Simulation summary

| Formula | Space group | System | Functional | Remark | Result |
|---|---|---|---|---|---|
| double perovskite barium indium niobate | - | Vac$_{\mathrm{Nb}}$ | r²SCAN with HSE06 band edges | further charges may be stable | zero phonon line (electron capture at charge -1) 2.84 eV; classical barrier to nonradiative capture (electron capture at charge -1) 0.01 eV |
| CaSn$_{2}$O$_{3}$ | Pnma | p-type transport | HSE06 + SOC | - | highest power factor over relaxation time (300 K) 13 ×10¹⁰ W/(m K² s); highest power factor over relaxation time (600 K) 27 ×10¹⁰ W/(m K² s); highest power factor over relaxation time (900 K) 39 ×10¹⁰ W/(m K² s) |
| praseodymium indate (PrInO$_{3}$) | Pnma | - | DFT (r2SCAN) | - | mean Bader basin volume (Pr) 17.1 Å³; mean Bader basin volume (In) 11.3 Å³; mean Bader basin volume (O) 13.7 Å³ |
| Al2Te2S3 | C2/m | - | PBEsol+D3 | doubtful: it relaxed to a cell whose proportions differ from the given one's by over 8% | theoretical smallest direct gap 0.855 eV |
| AgScP2Se6 | P-31c | electrons | r²SCAN + SOC | - | Seebeck coefficient at 600 K (doping 1e+18 per cm³) -756 μV/K; Seebeck coefficient at 600 K (doping 1e+19 per cm³) -558 μV/K; Seebeck coefficient at 600 K (doping 1e+20 per cm³) -358 μV/K; Seebeck coefficient at 600 K (doping 1e+21 per cm³) -155 μV/K |
| GaAl$_{2}$Sb$_{3}$ | P31m | - | PET-MAD-S 1.6 (machine-learned potential) | - | mean lattice thermal conductivity at 300 K 34.07 W/(m K); lattice thermal conductivity across the c axis at 300 K 33.67 W/(m K); lattice thermal conductivity along the c axis at 300 K 34.85 W/(m K); mean lattice thermal conductivity at 300 K with a single isotope of each element 34.73 W/(m K) |
| CuAgHgSnS$_{4}$ | I$\bar{4}$ | - | GAM | - | lowest optical phonon at the zone centre (negative if imaginary) 38.96 cm⁻¹ |
| NiSn4 | P4/mmm | - | DFT (r2SCAN) | - | states at the Fermi level per eV per atom of its element (Ni 3d) 0.47; states at the Fermi level per eV per atom of its element (Sn 5s) 0.087; states at the Fermi level per eV per atom of its element (Sn 5p) 0.30 |
| La$_{2}$ZnGa | P4/mmm | - | DFT (r2SCAN) | - | formation energy -0.47 eV per atom |
| Ti4S5Te3 | P3m1 | - | rev-vdW-DF2 | - | volume 22.0 Å³ per atom |
| MnSnO$_{4}$ | I$\bar{4}$m2 | - | r²SCAN+U | - | bulk over shear modulus 2.80; longitudinal sound speed 6.79 km/s; transverse sound speed 3.34 km/s; mean sound speed 3.75 km/s; Debye temperature 487 K; minimum lattice thermal conductivity 1.4 W/(m K) |
| Ba2LaBiO6 | C2/m | -4.5% uniaxial strain along [010] | hybrid DFT (HSE06) | - | lattice constant a 10.76 Å; lattice constant b 5.909 Å; lattice constant c 6.353 Å; density 7.213 g/cm³; mean distance to the nearest neighbour 2.242 Å; shortest distance from La to its first shell of neighbours 2.335 Å |
| Ti3W | Fm-3m | at 300 K | DFT (r2SCAN) | - | frequency below which heat is carried (50%) 75 cm-1; frequency below which heat is carried (90%) 171 cm-1 |
| Cs$_{2}$KMo$_{3}$F$_{12}$ | R$\bar{3}$m | - | r²SCAN+U | - | magnetisation 0.10 T |
| Sr$_{3}$Mn$_{2}$Cu$_{2}$As$_{4}$ | P$\bar{3}$m1 | - | DFT (r2SCAN) | - | shear modulus 43.1 GPa; Young's modulus 105 GPa; Poisson ratio 0.21; density 5.32 g/cm³; hydrostatic bulk modulus 60.1 GPa; universal anisotropy index 0.09 |
| Mg2Cu2BiSb | P-4m2 | - | SevenNet-0 (machine-learned potential) | - | shear modulus (Hill average) 19.83 GPa; Young's modulus (Hill average) 54.01 GPa; elastic constant C11 93.02 GPa; elastic constant C12 47.84 GPa; elastic constant C13 54.06 GPa; elastic constant C33 88.16 GPa |
| Rb2KWS4 | I-42m | - | r²SCAN+SOC | - | volume 30.9 Å³ per atom |
| Zr$_{2}$InC MAX phase | - | Vac$_{\mathrm{In}}^{0}$, In-rich | DFT (r2SCAN) | - | unrelaxed formation energy 2.89 eV; change of net moment 0.0 μB |
| YHfN$_{2}$ | R$\bar{3}$m | - | PET-OMat-S (machine-learned potential) | - | lowest optical phonon at the zone centre (negative if imaginary) 131.9 cm⁻¹ |
| D03 Fe3Ga | Fm-3m | - | DFT (r2SCAN) | - | nearest neighbours (Fe–Fe) 2.51 Å; nearest neighbours (Fe–Ga) 2.51 Å |
| a-(SiO$_{2}$)$_{0.889}$(Al$_{2}$O$_{3}$)$_{0.058}$(TiO$_{2}$)$_{0.053}$ | - | - | a learned potential | - | density 2.259 g/cm³; number density 66.692 atoms/nm³; mean coordination of the cations 4.026 |
| cubic perovskite SrNbO3 | Pm-3m | - | DFT (r2SCAN) | - | plasma frequency 4.83 eV; rms Fermi velocity 7.00 ×10⁵ m/s; resistivity times mean free path 14.7 ×10⁻¹⁶ Ω m² |
| Sc$_{3}$IrO$_{6}$ | R$\bar{3}$ | negative charge carriers (e⁻) | r²SCAN + SOC | - | highest power factor over relaxation time (300 K) 15 ×10¹⁰ W/(m K² s); highest power factor over relaxation time (600 K) 17 ×10¹⁰ W/(m K² s); highest power factor over relaxation time (900 K) 16 ×10¹⁰ W/(m K² s) |
| AuV2S4 | Imm2 | - | DFT (r2SCAN) | - | shear modulus 29.7 GPa; Young's modulus 76.3 GPa; Poisson ratio 0.28; density 5.23 g/cm³; hydrostatic bulk modulus 57.7 GPa; universal anisotropy index 5.0 |
| Heusler Rh$_{2}$NiSn | - | (331) surface plane | DFT (r2SCAN) | - | surface energy 1.79 J/m² |
| CuCr4GeS8 | F-43m | - | DFT (r2SCAN) | - | plasma frequency 1.14 eV; rms Fermi velocity 2.89 ×10⁵ m/s; resistivity times mean free path 113 ×10⁻¹⁶ Ω m²; spin polarisation of current -38 % |
| Ni$_{2}$InSn | Pmm2 | - | DFT (r2SCAN) | - | plasma frequency 4.46 eV; rms Fermi velocity 4.84 ×10⁵ m/s; resistivity times mean free path 13.8 ×10⁻¹⁶ Ω m²; lowest plasma frequency 3.09 eV; highest plasma frequency 6.33 eV; resistivity times mean free path along best axis 7.91 ×10⁻¹⁶ Ω m² |
| KV(SO4)2 | R-3 | - | r²SCAN+U | - | mean spins with what they induce (V) 2 μB |
| La3ONTe2 | Pnma | - | r²SCAN+rVV10 | - | electron effective mass 0.95 electron masses |
| Li$_{3}$Ca$_{2}$PaS$_{6}$ | C2/m | - | DFT (r2SCAN) | - | electron mass (along b) 24 m_e; electron mass (at 12° from a) 25 m_e; electron mass (at 12° from the normal to the ab plane) 48 m_e |
| CaTi$_{2}$O$_{5}$ | Pmmn | p-type transport | r²SCAN + SOC | - | highest power factor over relaxation time (300 K) 19 ×10¹⁰ W/(m K² s); highest power factor over relaxation time (600 K) 29 ×10¹⁰ W/(m K² s); highest power factor over relaxation time (900 K) 31 ×10¹⁰ W/(m K² s) |
| LiTlCo2F8 | Cmmm | - | r²SCAN+U | - | energy above hull 41 meV/atom; density 5.35 g/cm³; formation energy with spin-orbit coupling -2.350 eV/atom |